CoAl2 [P-3m1] by PET-OMat-S (machine-learned potential) → conventional cell volume (Z = 1) 40.95 Å³, volume per atom 13.65 Å³
MgZnAl4O8 [F-43m] by PW91 → conventional cell volume 549.3 Å³, number of formula units Z 4, volume per atom 9.809 Å³
Mg$_6$In$_2$Ga [Immm, orthorhombic] by DFT-PBEsol → conventional cell volume 386.2 Å³, number of atoms in the cell 18, volume per atom 21.45 Å³
Mg$_3$RhCd$_2$ [P4/mmm, tetragonal] by DFT (LDA) → conventional cell volume (6 atoms) 104.8 Å³